DFT results

With r²SCAN, we obtain for NaMn7O12 (Im-3) a unit cell volume (Z = 2) of 388.0 Å³.

With PBE0, we obtain for ZrIn2MgN4 (No. 121) a unit cell volume (16 atoms) of 236.5 Å³.

With r²SCAN, we obtain for Ni2ScLaSi2 (No. 164) a unit cell volume of 105.2 Å³ and a number of atoms in the cell of 6.

Calculations on MgS (F-43m) with PBE+D3 yield a unit cell volume of 178.2 Å³, a number of formula units Z of 4 and a volume per atom of 22.27 Å³.

Calculations on B2 CuPd with PBEsol yield a unit cell volume of 25.97 Å³ and a number of atoms in the cell of 2.

With PBEsol, we obtain for rock-salt YAs (No. 225) a unit cell volume (8 atoms) of 190.0 Å³ and a volume per atom of 23.75 Å³.

With PET-OMAD-S (machine-learned potential), we obtain for Ga3InP4 (No. 160) a unit cell volume (hexagonal axes) of 513.7 Å³ and a number of formula units Z of 3.

With r²SCAN0, we obtain for Cs3YF6 (I4/mmm) a unit cell volume of 503.6 Å³ and a number of formula units Z of 2.

Calculations on NaHZr2O5 (No. 8) with r²SCAN+D3(BJ) yield a unit cell volume (Z = 2) of 229.1 Å³.

With HSE06, we obtain for AlIn4NSb4 (No. 160) a unit cell volume (hexagonal axes, 30 atoms) of 900.4 Å³.

With PBE, we obtain for NbTi2HfN4 (No. 25) a unit cell volume of 83.80 Å³ and a number of atoms in the cell of 8.

Calculations on Janus SnSSe (P3m1) with PET-OMat-S+D3(BJ) (machine-learned potential) yield a unit cell volume (3 atoms) of 72.77 Å³ and a volume per atom of 24.26 Å³.

Calculations on Zn4Mg2TeSSe4 (No. 12) with r²SCAN+rVV10 yield a unit cell volume (Z = 2) of 470.3 Å³ and a volume per atom of 19.60 Å³.

Calculations on Bi2Sb2SeSTe4 (No. 10) with r²SCAN+D3(BJ) yield a unit cell volume of 313.9 Å³ and a number of formula units Z of 1.

Calculations on SrBa2O3 (No. 71) with r²SCAN yield a unit cell volume (Z = 2) of 238.9 Å³.

Calculations on defect chalcopyrite Ga2ZnSe4 with PET-OMAD-S+D3(BJ) (machine-learned potential) yield a unit cell volume (Z = 2) of 314.4 Å³.

With r²SCAN+U, we obtain for quartz-type GeO2 a unit cell volume (9 atoms) of 122.3 Å³.

Calculations on YLaSbTe (No. 160) with r²SCAN+rVV10 yield a unit cell volume (hexagonal axes) of 381.6 Å³, a number of atoms in the cell of 12 and a volume per atom of 31.80 Å³.

Calculations on Fe5W (No. 189) with PET-OMat-S (machine-learned potential) yield a unit cell volume of 68.05 Å³ and a number of atoms in the cell of 6.

With r²SCAN+U, we obtain for NaCo3(HAsO4)2(AsO4) (C2/c) a unit cell volume of 931.6 Å³ and a number of atoms in the cell of 84.

Calculations on Bi4AuAg3Cs8 (No. 12) with PBEsol yield a unit cell volume of 1346 Å³ and a number of formula units Z of 2.

With r²SCAN+rVV10, we obtain for CdMgCa4Sb4 (No. 8) a unit cell volume (20 atoms) of 588.8 Å³ and a volume per atom of 29.44 Å³.

Calculations on WPN (No. 156) with HSE06 yield a unit cell volume (Z = 1) of 36.42 Å³ and a volume per atom of 12.14 Å³.

With r²SCAN, we obtain for B20 CoSi (No. 198) a unit cell volume (8 atoms) of 85.00 Å³.

Calculations on Nb6CN5 (No. 164) with LDA yield a unit cell volume of 128.1 Å³ and a number of atoms in the cell of 12.

Calculations on SnSi7Ge2 (Cm) with HSE06 yield a unit cell volume of 437.3 Å³, a number of formula units Z of 2 and a volume per atom of 21.86 Å³.

With PET-OMat-S (machine-learned potential), we obtain for TaZr5C4 (No. 156) a unit cell volume (Z = 1) of 155.1 Å³.

Calculations on Cs16NaLi7Ta8O32 (P1) with r²SCANh yield a unit cell volume of 1261 Å³, a number of atoms in the cell of 64 and a volume per atom of 19.70 Å³.

Calculations on bismuthinite (Bi2S3) with rev-vdW-DF2 yield a unit cell volume of 499.5 Å³, a number of atoms in the cell of 20 and a volume per atom of 24.97 Å³.

With r²SCAN+rVV10, we obtain for B6H10 (Cmc21) a unit cell volume (Z = 4) of 561.9 Å³ and a volume per atom of 8.780 Å³.

Calculations on rhombohedral TaAgO3 (No. 161) with LDA yield a unit cell volume (hexagonal axes) of 348.0 Å³, a number of atoms in the cell of 30 and a volume per atom of 11.60 Å³.

With r²SCAN+D3(BJ), we obtain for SnHf3Se8 (No. 164) a unit cell volume (Z = 1) of 308.0 Å³.